Task: estimate the r²SCAN result for YRhAs (P-62m, No. 189).
Answer: cell volume V (9 atoms) 165.2 Å³

Task: estimate the r2SCAN+D4 result for BOF (boron oxyfluoride) (Pmc2<sub>1</sub>, No. 26).
Answer: cell volume (6 atoms) 62.94 Å³

Q: What does r2SCAN+rVV10 give for VSnAs<sub>2</sub> (P6<sub>3</sub>/mmc, No. 194)?
A: The unit-cell volume (8 atoms) is 157.0 Å³.

Task: estimate the HSE12s result for Ti2PtGe2 (P4/mbm).
Answer: volume of the unit cell (Z = 2) 154.7 Å³ and volume per atom 15.47 Å³

Task: estimate the GGA-PBEsol result for InAlO<sub>3</sub> (C2/m, No. 12).
Answer: volume of the conventional unit cell (20 atoms) 218.1 Å³

Task: estimate the GGA-PBEsol result for PtAu<sub>2</sub>InBi (P3m1, No. 156).
Answer: unit cell volume (Z = 2) 240.0 Å³ and volume per atom 24.00 Å³

Q: What does r²SCAN give for TaTc (Pm-3m, No. 221)?
A: The cell volume V (2 atoms) is 31.84 Å³.

Task: estimate the GGA-PBE result for Ni<sub>6</sub>BPb<sub>2</sub> (P-62m, No. 189).
Answer: unit cell volume 123.0 Å³ and number of formula units Z 1

Task: estimate the GGA-PBEsol result for ZnInAsSe (R3m, No. 160).
Answer: cell volume V (hexagonal axes) 305.2 Å³ and number of atoms in the cell 12

Q: What does r2SCAN+U give for Cu<sub>2</sub>CoSiO<sub>5</sub> (C2/m, No. 12)?
A: The volume of the conventional unit cell (Z = 4) is 411.1 Å³.

Q: What does r2SCAN+rVV10 give for CaNi2P2 (I4/mmm)?
A: The unit cell volume (10 atoms) is 139.6 Å³ and the volume per atom is 13.96 Å³.

Task: estimate the GGA-PBEsol result for SrMg<sub>2</sub>Rh (R3m, No. 160).
Answer: unit cell volume (hexagonal axes) 301.4 Å³ and number of atoms in the cell 12

Q: What does HSE give for BaInCu<sub>2</sub> (R3m, No. 160)?
A: The conventional cell volume (hexagonal axes, 12 atoms) is 313.6 Å³.

Task: estimate the MACE-MPA-0 (machine-learned potential) result for Zr<sub>2</sub>RhAuSn<sub>2</sub> (R3m, No. 160).
Answer: cell volume V (hexagonal axes, Z = 3) 400.6 Å³ and volume per atom 22.26 Å³

Task: estimate the MACE-MPA-0 (machine-learned potential) result for PbSn<sub>4</sub> (I-4m2, No. 119).
Answer: volume of the conventional unit cell 742.8 Å³ and number of atoms in the cell 20

Task: estimate the PET-OMAD-S (machine-learned potential) result for AgAl<sub>3</sub> (Pmmn, No. 59).
Answer: volume of the conventional unit cell (8 atoms) 129.3 Å³

Task: estimate the r²SCAN result for Sr<sub>2</sub>ZrTiO<sub>6</sub> (Fm-3m, No. 225).
Answer: unit-cell volume 523.2 Å³, number of formula units Z 4 and volume per atom 13.08 Å³

Q: What does HSE give for Mg<sub>4</sub>CoPt<sub>3</sub>Sb<sub>4</sub> (P-43m, No. 215)?
A: The unit cell volume is 239.5 Å³ and the number of formula units Z is 1.

Q: What does GGA-PBE give for In<sub>3</sub>W (Fm-3m, No. 225)?
A: The unit-cell volume is 347.9 Å³ and the number of atoms in the cell is 16.

Task: estimate the GGA-PBEsol result for LaCu<sub>4</sub> (I-4m2, No. 119).
Answer: unit cell volume 1450 Å³ and number of formula units Z 18

Q: What does GGA-PBEsol give for beta-MoSi2 (P6222)?
A: The unit cell volume is 119.2 Å³ and the number of formula units Z is 3.

Q: What does HSE give for Mo<sub>6</sub>As<sub>5</sub>P (P-62m, No. 189)?
A: The volume of the unit cell is 185.7 Å³, the number of atoms in the cell is 12 and the volume per atom is 15.47 Å³.

Task: estimate the GGA-PBE result for HfZr3O8 (C2/m).
Answer: conventional cell volume 311.6 Å³, number of formula units Z 2 and volume per atom 12.98 Å³

Task: estimate the r²SCAN result for Cd<sub>2</sub>SiO<sub>4</sub> (cadmium orthosilicate) (C2/m, No. 12).
Answer: cell volume V 151.1 Å³, number of formula units Z 2 and volume per atom 10.79 Å³

Q: What does HSE give for ordered Mg<sub>0.5</sub>Hg<sub>0.5</sub>Te (R3m, No. 160)?
A: The unit cell volume (hexagonal axes, 12 atoms) is 414.3 Å³.

Task: estimate the r²SCAN result for Y3PtAgAuIn3 (P-6).
Answer: unit-cell volume 202.0 Å³ and number of atoms in the cell 9

Q: What does rev-vdW-DF2 give for Se<sub>3</sub>Te<sub>2</sub> (Cc, No. 9)?
A: The cell volume is 694.3 Å³ and the number of formula units Z is 4.

Q: What does GGA-PBEsol give for AgCuS (silver copper sulfide) (Pnma, No. 62)?
A: The volume of the conventional unit cell is 204.0 Å³ and the number of atoms in the cell is 12.

Q: What does r²SCAN give for ordered ZnS<sub>0.5</sub>Se<sub>0.5</sub> (R3m, No. 160)?
A: The conventional cell volume (hexagonal axes) is 253.2 Å³ and the number of atoms in the cell is 12.

Q: What does r2SCAN+rVV10 give for marcasite-type iron diselenide (Pnnm, No. 58)?
A: The cell volume (Z = 2) is 97.62 Å³.

Task: estimate the MACE-MPA-0 (machine-learned potential) result for Pb2GeSn (Pmm2).
Answer: cell volume 286.6 Å³ and number of atoms in the cell 8

Task: estimate the GGA-PBEsol result for PtPdGeSi (Pm, No. 6).
Answer: unit cell volume 122.9 Å³ and number of formula units Z 2